Computed values

## BiRbS2 (space group #166)
PBEsol, with HSE06's band energies results
τm (holes): 4 fs
hole mobility along the highest-mobility axis (full matrix elements): 6 cm²/(V s)
m*_DOS,h (HSE06 bands): 9.39 m_0
mobility of holes in the c direction for tetragonal, trigonal or hexagonal symmetry: 2 cm²/(V s)
absolute value of the Seebeck coefficient S at p = 10¹⁸ cm⁻³ (p-type, same model): 730 uV/K
weighted hole mobility μw,h: 140 cm²/(V s)